{"compound": "CsRb3P2Br10", "space_group": "Pmm2", "method": "DFT-PBEsol", "lowest optical phonon at the zone centre (negative if imaginary) [cm⁻¹]": 23.55, "mean electronic relative permittivity": 3.644, "long-wavelength refractive index (mean over directions)": 1.909}
{"compound": "SnGe8C3", "space_group": "Pmm2", "method": "DFT-PBEsol", "lowest optical phonon at the zone centre (negative if imaginary) [cm⁻¹]": -693.1}
{"compound": "BaO", "space_group": "P42/mnm", "method": "DFT-r2SCAN", "lowest optical phonon at the zone centre (negative if imaginary) [cm⁻¹]": 28.50}
{"compound": "PtSc3O", "space_group": "Pm-3m", "method": "DFT (LDA)", "lowest optical phonon at the zone centre (negative if imaginary) [cm⁻¹]": 95.45}
{"compound": "InAgSr", "space_group": "Imm2", "system": "-2.25% biaxial strain in the (001) plane", "method": "DFT-r2SCAN", "lowest optical phonon at the zone centre (negative if imaginary) [cm⁻¹]": 56.93}
{"compound": "Sn2YCa", "space_group": "Amm2", "method": "PET-OMAD-S (machine-learned potential)", "lowest optical phonon at the zone centre (negative if imaginary) [cm⁻¹]": 60.87}
{"compound": "Au2AgZn", "space_group": "P4/mmm", "system": "at 3 GPa", "method": "HISS", "lowest optical phonon at the zone centre (negative if imaginary) [cm⁻¹]": 71.67}
{"compound": "Cd2AsI", "space_group": "I-42d", "method": "SevenNet-0 (machine-learned potential)", "lowest optical phonon at the zone centre (negative if imaginary) [cm⁻¹]": 13.20}
{"compound": "CaMn2NAs", "space_group": "Cmcm", "method": "DFT-r2SCAN", "lowest optical phonon at the zone centre (negative if imaginary) [cm⁻¹]": 110.0}
{"compound": "SrHfNb2O8", "space_group": "P-3m1", "system": "on the lattice of SrHfV2O8", "method": "DFT-PBEsol", "lowest optical phonon at the zone centre (negative if imaginary) [cm⁻¹]": -95.04, "mean electronic relative permittivity": 3.900, "long-wavelength refractive index (mean over directions)": 1.975, "birefringence (extraordinary less ordinary index)": -0.007}
{"compound": "ZnBeGe2As4", "space_group": "I-4", "system": "+6.75% shear strain between [100] and [001]", "method": "DFT-r2SCAN", "lowest optical phonon at the zone centre (negative if imaginary) [cm⁻¹]": 89.10}
{"compound": "LuVN2", "space_group": "P63/mmc", "method": "HISS", "lowest optical phonon at the zone centre (negative if imaginary) [cm⁻¹]": 80.70}